DFT results

DFT (r2SCAN) gives Ir5Sc2B4 (No. 69) a volume of the conventional unit cell (44 atoms) of 577.3 Å³.
DFT (r2SCAN) gives HgTiNa (No. 2) a unit-cell volume of 1633 Å³ and a number of formula units Z of 24.
MACE-MPA-0 (machine-learned potential) predicts that W3TiTa2 (No. 65) has a volume of the conventional unit cell of 200.6 Å³ and a number of formula units Z of 2.
DFT (r2SCAN) gives PbWO5 (Cm) a cell volume (Z = 2) of 212.4 Å³ and a volume per atom of 15.17 Å³.
DFT (r2SCAN) predicts that Ni4Mn2Ba3P6 (No. 139) has a unit cell volume (Z = 2) of 579.0 Å³ and a volume per atom of 19.30 Å³.
PET-MAD-S 1.6 (machine-learned potential) gives Ti3HfC4 (No. 47) a volume of the conventional unit cell of 93.48 Å³ and a number of formula units Z of 1.
DFT (r2SCAN) gives InAuNiSn (P3m1) a cell volume V (4 atoms) of 78.18 Å³ and a volume per atom of 19.54 Å³.
DFT-PBEsol predicts that LuYP4C4 (No. 83) has a volume of the unit cell of 146.2 Å³ and a number of atoms in the cell of 10.
r2SCAN+U predicts that Ga2MoO6 (P42/mnm) has a cell volume of 185.8 Å³, a number of formula units Z of 2 and a volume per atom of 10.32 Å³.
DFT (r2SCAN) predicts that TcOsLi4O6 (No. 5) has a unit cell volume (24 atoms) of 213.4 Å³ and a volume per atom of 8.890 Å³.
DFT-PBEsol predicts that AuPt (No. 221) has a unit cell volume of 32.04 Å³ and a number of atoms in the cell of 2.
DFT (r2SCAN) gives Er7Ni2Te2 (Imm2) a unit cell volume (22 atoms) of 557.5 Å³.
HSEsol predicts that In14AgSr8SbSe16S16 (No. 6) has a volume of the conventional unit cell (56 atoms) of 1498 Å³.
DFT-PBEsol predicts that Sc4La4Sb3As (Amm2) has a conventional cell volume (24 atoms) of 607.2 Å³.
Stillinger-Weber (force field) gives Zn5S2SeTe2 (Cm) a unit cell volume of 478.7 Å³ and a number of formula units Z of 2.
r2SCAN+rVV10 predicts that TmHoRb2Se4 (No. 10) has a volume of the conventional unit cell of 235.4 Å³, a number of atoms in the cell of 8 and a volume per atom of 29.43 Å³.
DFT-PBEsol predicts that InAl2Sc3N6 (No. 8) has a unit cell volume of 253.2 Å³ and a number of formula units Z of 2.
r2SCAN+D3(BJ) gives RuGe (No. 221) a unit-cell volume (Z = 1) of 26.92 Å³.
r2SCAN+rVV10 predicts that BeBaF4 (No. 216) has a cell volume V (24 atoms) of 359.8 Å³.
AM05 predicts that ZrHfSr2S2O4 (No. 87) has a unit cell volume of 339.3 Å³, a number of formula units Z of 2 and a volume per atom of 16.96 Å³.
HISS predicts that ZnHf (No. 129) has a volume of the conventional unit cell of 73.82 Å³ and a number of formula units Z of 2.
DFT (r2SCAN) gives cubic SrHfO3 (Pm-3m) a conventional cell volume of 69.85 Å³ and a number of formula units Z of 1.
DFT-PBE gives Li2B4O7 (No. 110) a cell volume V of 997.4 Å³ and a number of formula units Z of 8.
r2SCAN+rVV10 gives Li2Cs3GeAs3 (No. 189) a cell volume (9 atoms) of 280.5 Å³.